DFT results

double perovskite Ca2LuNbO6 by DFT (r2SCAN) -> DOS effective mass md* of the conduction band 1.2 m_e, conduction band effective density of states Nc at 300 K 3.3e+19 per cm³, energy difference between the first and second conduction bands 0.06 eV, hole effective mass 2.5 m_e, density of states effective mass of holes 4.4 m_e, effective valence band density of states (300 K) 2.3e+20 per cm³
Pt5In in C2/m, No. 12 by TPSS -> density of states N(E) averaged over approximately EF ± 0.4 eV 0.903 states/eV per atom
CoAsS(010)/ZnAs2(100) heterojunction by r²SCAN+rVV10 with HSE06 band edges -> Ev(CoAsS) - Ev(ZnAs2) -0.77 eV, Ec(CoAsS) - Ec(ZnAs2) 0.13 eV
gallium antimonate in P2_1/c, No. 14 by GAM -> average electronic part of the relative permittivity 4.215, long-wavelength refractive index n∞ averaged over polarisation directions 2.053
Zr4NiPd in P4/mmm, No. 123 by DFT-PBEsol (remark: without LO-TO splitting) -> highest-frequency Γ mode without LO–TO splitting 229 cm^-1
Ca4SiP4 in P-43n by DFT (r2SCAN) -> average Bader volume per Ca atom 14.2 Å^3, average Bader volume per Si atom 8.3 Å^3, average Bader volume per P atom 35.8 Å^3
amorphous Si–O (93 at.% Si and 7 at.% O, 2.376 g/cc) by r²SCAN+rVV10 (remark: a learned potential made the glass) -> specific heat capacity in the harmonic approximation at 500 K 0.834 J/(g K), specific heat capacity in the harmonic approximation at 600 K 0.857 J/(g K)
sinkankasite MnAl(HPO4)2(OH)·6H2O by r²SCAN+U+rVV10 -> electron occupation of the 3d subshell per manganese atom 5.2, occupied Mn 3d band centre relative to the VBM -1.76 eV, electron occupation of the 3p subshell per aluminum atom 0.7, occupied Al 3p band centre relative to the VBM -6.08 eV, electron occupation of the 1s subshell per hydrogen atom 0.4, occupied H 1s band centre relative to the VBM -8.00 eV
scandium dioxide in P-1, No. 2, +1% uniaxial strain along [001] by DFT-PBEsol (remark: without LO-TO splitting) -> highest-frequency Γ mode without LO–TO splitting 1043 cm^-1
Ga2SiTe5 in Cc, No. 9 by r²SCAN+rVV10 -> calculated E_gap 1.08 eV
Sr2Pd3InGe4 in P-4m2 by DFT (r2SCAN) -> formation energy per atom -0.64 eV atom⁻¹
Sr3TiMoO7 in Imm2, No. 44 by r²SCAN+U -> energy above the convex hull 12 meV/atom, density ρ 5.38 g/cm^3